Sc2Mg2Ti (space group I4/mmm) / r2SCAN meta-GGA / enthalpy of formation -0.02 eV atom⁻¹
NaLi$_{3}$Mn$_{2}$Br$_{4}$Cl$_{4}$ (space group Pm) / HSE06 hybrid DFT / enthalpy of formation -1.68 eV atom⁻¹
YAgP$_{2}$Se$_{6}$ (space group P$\bar{3}$1c) / r²SCAN+rVV10 / enthalpy of formation -0.67 eV atom⁻¹
Gd$_{15}$TiSi$_{8}$O$_{40}$ (space group P1) / r2SCAN meta-GGA / enthalpy of formation -3.53 eV atom⁻¹